At the r²SCAN level, Cr2Pt6B (Fm-3m) shows a shear modulus of 51.4 GPa, a Young's modulus of 143 GPa, a Poisson's coefficient ν of 0.39, a crystallographic density Dx of 16.4 g cm⁻³, a bulk modulus B of 221 GPa and a universal anisotropy index A^U of 0.00.
At the r²SCAN level, Y2CrAgC (P4/mmm) shows a local magnetic moment on Y of -0.03 Bohr magnetons, a local magnetic moment on Cr of 2.31 Bohr magnetons, a local magnetic moment on Ag of -0.04 Bohr magnetons and a local magnetic moment on C of -0.23 Bohr magnetons.
At the r²SCAN level, SrZn2F6 (11-20) (P-31m) (terminated by 2 F, with F beneath) shows a surface energy γ of 0.63 J/m².
At the r2SCAN+rVV10 level, rhombohedral Ba3Nb2O8 (0001) grown on SiC (111)A [F-43m], fit 2 shows an ideal work of separation (W_sep) of 2.64 J/m², a shortest interatomic distance across the interface of 1.72 Å and an interface dipole Δ of -3.77 eV.
At the r2SCAN+U level, Zn3MnO4 (P3m1) shows a computed band gap of 0.63 eV.
According to r2SCAN+rVV10, C10H11NO2 (P-1) has an elastic modulus c45 of 5.9 GPa, an elastic modulus c46 of 2.5 GPa and an elastic modulus c56 of 0.5 GPa.
According to r2SCAN+U, VF3 (I41/a) has an average V Bader charge of 2.16 e and an average F Bader charge of -0.72 e.
At the r2SCAN+rVV10 level, Na3Li3MgI8 (R-3m) shows a computed smallest direct gap of 4.09 eV and a computed Eg (with SOC) of 3.75 eV.
According to r²SCAN, Ca(OH)2 (P2_1/c) has a n(O 2p) per atom summed over filled states of 5.2, a band center ε_2p − E_VBM of occupied O states of -1.84 eV, a n(H 1s) per atom summed over filled states of 0.3 and a band center ε_1s − E_VBM of occupied H states of -4.76 eV.
According to PBEsol, Nb4W3Mo2 (10-10) (P-3m1) (7.8 Å film) has a computed band gap of 0.00 eV.
According to r2SCAN+rVV10, C14H13CoNO7 (P-1) has a net spin moment of 0.08 μB/atom.
According to r2SCAN+U, CrZrTaO6 (P4_2nm) has an elastic modulus c11 of 284 GPa, an elastic modulus c12 of 196 GPa, an elastic modulus c13 of 156 GPa, an elastic modulus c33 of 462 GPa, an elastic modulus c44 of 106 GPa and an elastic modulus c66 of 215 GPa.
At the r2SCAN with HSE06 band edges level, a Ga vacancy in ZnGa3ON3 (P1) (site 1a at 0.5 0.0 0.51, in equilibrium with the phases into which the crystal would decompose) (remark: further charges may be stable) shows an energy of formation for net charge -3 with the electron chemical potential at the VBM of 12.25 eV.
At the r²SCAN level, TiMo (Cmmm) shows an interband imaginary permittivity ε″ at 3 eV of 18 and an interband imaginary permittivity ε″ at 5 eV of 15.
At the r²SCAN level, BaRhO2 (Cmcm) shows an elastic modulus c44 of 23.0 GPa, an elastic modulus c55 of 0.2 GPa and an elastic modulus c66 of 37.0 GPa.
At the r2SCAN+rVV10 level, amorphous Si54B46 oxide (remark: a learned potential made the glass) shows an electronic dielectric constant of 2.11 and a relative permittivity εr (static) of 3.53.